First-principles data

## Eu(CH₃ON)₂(HCO₂)₃ (C2, No. 5)
DFT (r2SCAN) results
S_vib(50 K): 42 J/(mol K)
S_vib(100 K): 135 J/(mol K)
S_vib(200 K): 288 J/(mol K)
S_vib(298 K): 400 J/(mol K)
S_vib(600 K): 650 J/(mol K)
S_vib(1000 K): 885 J/(mol K)

## NiAs-type NiTe (P63/mmc)
DFT (r2SCAN) results
S_vib(50 K): 9.6 J/(mol K)
S_vib(100 K): 30.6 J/(mol K)
S_vib(200 K): 60.4 J/(mol K)
S_vib(298 K): 79.4 J/(mol K)
S_vib(600 K): 113.8 J/(mol K)
S_vib(1000 K): 139.2 J/(mol K)
lab value: standard entropy 80.1 J/(mol K) (298 K)

## GdP₅ (P2₁/m, No. 11)
DFT (r2SCAN) results
S_vib(50 K): 12.6 J/(mol K)
S_vib(100 K): 43.8 J/(mol K)
S_vib(200 K): 103.8 J/(mol K)
S_vib(298 K): 151.2 J/(mol K)
S_vib(600 K): 246.6 J/(mol K)
S_vib(1000 K): 321.0 J/(mol K)

## CaSiTeO₆ (P312, No. 149)
DFT (r2SCAN) results
S_vib(50 K): 5.4 J/(mol K)
S_vib(100 K): 26.1 J/(mol K)
S_vib(200 K): 79.2 J/(mol K)
S_vib(298 K): 131.4 J/(mol K)
S_vib(600 K): 256.5 J/(mol K)
S_vib(1000 K): 362.7 J/(mol K)